Simulation summary

crystal & symmetry & theory & computed band gap E$_g$ [eV] \\
\hline
K$_2$CoO$_3$ & Cmce & HSE06 & 3.15 \\